First-principles data

Formula; Space group; Functional; Remark; Result
C4H10CaN2O10; No. 15; r²SCAN+rVV10; -; "unit cell volume 976.3 Å³; number of formula units Z 4"
ZrPd5In4; No. 123; PBEsol; -; unit cell volume (Z = 1) 174.8 Å³
Ta2MoCo9; No. 166; EAM (force field); -; unit cell volume (hexagonal axes, 36 atoms) 439.8 Å³
NaYO2; R-3m; r²SCAN+rVV10; -; "unit cell volume (hexagonal axes) 162.8 Å³; number of atoms in the cell 12"
TaRuSi; No. 46; r²SCAN; -; unit cell volume (36 atoms) 522.7 Å³
dicopper oxide; No. 224; optB88-vdW; -; "unit cell volume 79.31 Å³; number of atoms in the cell 6"
ZrMoN2; No. 187; PBEsol; -; "unit cell volume 42.73 Å³; number of formula units Z 1; volume per atom 10.68 Å³"
silver chromite; No. 12; MACE-MPA-0 (machine-learned potential); doubtful; "unit cell volume 101.5 Å³; number of formula units Z 2; volume per atom 12.69 Å³"
Ca2MgBr6; No. 12; r²SCAN+rVV10; -; "unit cell volume 547.0 Å³; number of atoms in the cell 18"
L10 platinum manganese; -; rev-vdW-DF2; -; "unit cell volume 28.68 Å³; number of atoms in the cell 2"
LiAc2TaO6; No. 148; r²SCAN; -; "unit cell volume (hexagonal axes) 398.7 Å³; number of formula units Z 3"
LaMg6Zn4; No. 187; r²SCAN; -; unit cell volume (Z = 1) 224.5 Å³
B2SbAs; No. 160; MACE-MPA-0 (machine-learned potential); -; unit cell volume (hexagonal axes, Z = 6) 388.9 Å³
BaMg2Au; No. 160; r²SCAN; -; unit cell volume (hexagonal axes, Z = 3) 363.6 Å³
CuCoS2; No. 166; MACE-MPA-0 (machine-learned potential); -; "unit cell volume (hexagonal axes) 192.2 Å³; number of formula units Z 3; volume per atom 16.01 Å³"
In2BiSe4; P4/nnc; LDA; -; "unit cell volume 798.5 Å³; number of formula units Z 4"